First-principles data

Compound & Space group & System & Functional & Remark & Substitution energy [eV] \\
\hline
HfNb$_2$Cr$_2$N$_5$ & R3m & substitutional Fe on the Cr site (site 1 of 2), 1 in 8 & r2SCAN+rVV10 & doubtful: it includes the strain energy of another functional's geometry & 0.85 \\
Pb$_2$Bi$_2$S$_3$Po$_2$ & P$\bar{3}$m1 & substitutional Se on the Po site, 1 in 8 & r2SCAN+rVV10+SOC & doubtful: it includes the strain energy of another functional's geometry & -0.50 \\
HfZrN & P3m1 & substitutional C on the N site, 1 in 9 & DFT (PBEsol) & - & 1.97 \\
In$_2$Al$_5$As$_7$ & R3m & substitutional Hg on the In site (site 1 of 2), 1 in 6 & MACE-MPA-0 (machine-learned potential) & - & 0.94 \\
Cd3SeTe2 & Cc & P substituting for Se, 1 in 6 & DFT-LDA & doubtful: it includes the strain energy of another functional's geometry & 1.81 \\
Sr$_2$Ag$_4$GaSn$_3$ & C222 & substitutional La on the Sr site, 1 in 6 & AM05 & doubtful: it includes the strain energy of another functional's geometry & -0.56 \\
Ti$_3$TaN & Pm$\bar{3}$m & substitutional C on the N site, 1 in 8 & r2SCAN meta-GGA & - & 2.34 \\
RuNi3Si8 & Fmmm & As substituting for Si, 1 in 16 & r2SCAN meta-GGA & - & 0.85 \\
Cs$_2$TlTiBr$_6$ & I4/mmm & substitutional I on the Br site, 1 in 18 & HSE06 hybrid DFT & doubtful: it includes the strain energy of another functional's geometry & 0.56 \\
wurtzite-derived beryllium silicon nitride & - & substitutional Te on the Be site, 1 in 8 & DFT-LDA & doubtful: it includes the strain energy of another functional's geometry & 10.25 \\
osmium disilicide & Cmce & substitutional Ru on the Os site (site 2 of 2), 1 in 8 & r2SCAN+rVV10 & doubtful: it includes the strain energy of another functional's geometry & -0.27 \\
ordered W$_{0.5}$Mo$_{0.5}$C & Imm2 & substitutional Si on the C site (next to 4 Mo and 2 W), 1 in 16 & DFT (PBEsol) & - & 2.85 \\
CoAuCuSn$_3$ & P$\bar{3}$m1 & substitutional Pd on the Cu site, 1 in 6 & r2SCAN+rVV10 & - & -0.91 \\